Computed values

compound; symmetry; system; method; remark; result
CoNiGeSi; Pmc2₁, orthorhombic; -; PBEsol; -; bulk modulus 182 GPa
Mg₂AuZn₃; Fmmm, orthorhombic; -; r2SCAN; -; "colour CIELAB (L*) 86; colour CIELAB (a*) 1; colour CIELAB (b*) -6; colour CIELAB (C*) 6"
La₂Mg₂Al₁₅; R3̄m, rhombohedral; -; r2SCAN; -; "width of hyperbolic range 0.00 eV; mean interband ε2 from 800 to 2500 nm 85"
BaPbCu₄O₆; C2/m, monoclinic; -; HSE06; -; volume 14.4 Å³/atom
C8H8Ag2N6O11Zn; P-1; -; r²SCAN+rVV10; -; theoretical band gap 2.55 eV
Nb₃Mo₃SnSi; R3, rhombohedral; -; r2SCAN; -; resistivity times mean free path along worst axis 22.7 ×10⁻¹⁶ Ω m²
IST; P3̄m1, trigonal; -; r²SCAN+rVV10; -; "mean Bader basin volume (In) 22.6 Å³; mean Bader basin volume (Sb) 32.8 Å³; mean Bader basin volume (Te) 36.2 Å³"
dreyerite (bismuth vanadate); -; vanadium-on-bismuth antisite defect; DD-RSH-CAM; further charges may be stable; "transition level below conduction band (+2/+1) 4.17 eV; transition level above valence band (+1/0) 1.39 eV; transition level below conduction band (+1/0) 3.28 eV; transition level above valence band (0/-2) 3.48 eV; transition level below conduction band (0/-2) 1.20 eV"
Zr₅CuIn₃; P6̄2m, hexagonal; -; r2SCAN; -; "mean Bader basin volume (Zr) 17.7 Å³; mean Bader basin volume (Cu) 19.2 Å³; mean Bader basin volume (In) 28.5 Å³"
La₄Sn₃GeO₁₄; R3̄m, rhombohedral; -; HSE06; -; theoretical band gap 4.29 eV
Sc₃IrRhPb; I4/mmm, tetragonal; -; PET-MAD-S 1.6 (machine-learned potential); -; "elastic constant C44 29.27 GPa; Poisson's ratio (Hill average) 0.312; longitudinal speed of sound in a polycrystal 3.907 km/s; transverse speed of sound in a polycrystal 2.041 km/s; elastic Debye temperature 253.2 K"
V₂Pd₃; I4/mmm, tetragonal; -3% uniaxial deformation along [110]; r2SCAN; -; "lattice constant a 2.686 Å; lattice constant c 19.52 Å; density 9.943 g/cm³; mean distance to the nearest neighbour 2.636 Å; shortest distance from Pd to its first shell of neighbours 2.624 Å; longest distance from Pd to its first shell of neighbours 2.902 Å"
ordered GeSe₀.₇₅S₀.₂₅; P1̄, triclinic; titanium substituting for germanium (Ti_Ge), 2i Wyckoff site with reduced coordinates (0.24, 0.62, 0.62); r²SCAN+rVV10 with HSE06 band edges; -; emission width at 300 K (electron capture at charge +1) 0.26 eV
ZnSnSb2; I-42d; Sn vacancy, in the growth that favours it most; r²SCAN+rVV10 with HSE06 band edges; further charges may be stable; "formation energy with Fermi level at valence band top (charge 0) 1.35 eV; formation energy with Fermi level at valence band top (charge -1) 2.28 eV; formation energy with Fermi level at valence band top (charge -2) 2.76 eV; formation energy with Fermi level at valence band top (charge -3) 3.37 eV; formation energy with Fermi level at valence band top (charge -4) 4.21 eV"
EuCa₃Zn₂; P4mm, tetragonal; -; PBEsol; -; formation energy -0.16 eV/atom
C₂₀H₁₄Co; P1̄, triclinic; -; r²SCAN+rVV10 shifted to the HSE06 gap; -; "theoretical onset above band gap 0.01 eV; onset of direct absorption at 10 per μm 4.38 eV; direct absorption at 589 nm 4.1 per μm; efficiency of an ideal solar cell 0.5 μm thick by direct absorption 15.4 %"
ZnZrNb2O8; P2; Zr vacancy, in the growth that favours it most; r²SCAN with HSE06 band edges; further charges may be stable; formation energy with Fermi level in mid gap 3.38 eV
Rb3BiSb2O6; P-3m1; -; r2SCAN; -; electron effective mass 0.45 m_e
Cs₂U₂SnTe₆; C2/m, monoclinic; -; HSE06; -; theoretical least direct gap 1.51 eV
La₅Pt₂; C2/c, monoclinic; -; r2SCAN; -; density 8.13 g/cm³
Ba₂HfSeS₃; Immm, orthorhombic; -; r²SCAN and r²SCAN+rVV10; -; static dielectric constant 42.6
Y₂MgIr₂; C2/c, monoclinic; -; r2SCAN; -; mean interband ε2 from 800 to 2500 nm 30
In(SeO₃)(OH); P1̄, triclinic; missing hydrogen atom (v_H), 2i Wyckoff site with reduced coordinates (0.16, 0.24, 0.39); r²SCAN with HSE06 band edges; -; "unpaired electrons (charge +2) 1; unpaired electrons (charge +1) 0.00; unpaired electrons (charge 0) 1; unpaired electrons (charge -1) 0.00"
Hf₆Ge; P6₃/m, hexagonal; -; r2SCAN; -; "density 12.95 g/cm³; energy above competing phases 189 meV/atom; cohesive energy 6.13 eV/atom; states at Fermi level 0.52 per eV per atom"
ZrRh₂Cu; Fm3̄m, cubic; -; r2SCAN; -; volume 15.0 Å³/atom
Ba₂H₃F; Pmc2₁, orthorhombic; -; r²SCAN + SOC; -; "valence spin splitting 25 meV; valence spin splitting coefficient α 0.10 eV Å; conduction spin splitting 0.00 meV"
Zn₂InSbO₆; R3, rhombohedral; -; r2SCAN; -; highest polar longitudinal frequency 706 cm-1
NpO₂(SO₄); P2₁/c, monoclinic; -; r²SCAN+U; -; "electrons per atom (filled shells, O 2p) 4.6; band centre from the valence band top (filled shells, O 2p) -2.80 eV"
La₆Mg₂₂Al; Fm3̄m, cubic; -; r2SCAN; -; "highest mode slope 10.3 cm-1/GPa; highest mode Gruneisen parameter 1.32; least Gruneisen parameter of modes from 50 cm-1 0.3; bulk modulus 39 GPa"
LuScTe₂; R3̄m, rhombohedral; -; r2SCAN; -; magnetic moment 0.00 μB/atom
Cs₂AuF₆; C2/m, monoclinic; -; r2SCAN; -; "electron mass (along a) 7.6 m_e; electron mass (along b) 18 m_e"
hexagonal GST; P3̄m1, trigonal; -; r²SCAN + SOC; The undoped crystal's own electrons and holes change the coefficient by 10 μV/K or more up to 10¹⁹ per cm³ at 300 K, up to 10²⁰ at 600 K and up to 10²⁰ at 900 K, and the second set's often at heavier doping and lower temperature too. Those values, of which some even have their sign reversed, hang on the gap, and on giving electrons and holes the same relaxation time. r2SCAN usually makes a gap too narrow. HSE06 gives these bands a gap of 0.09 eV; "undoped Seebeck coefficient (300 K) 62 μV/K; undoped Seebeck coefficient (600 K) 18 μV/K; undoped Seebeck coefficient (900 K) -5 μV/K"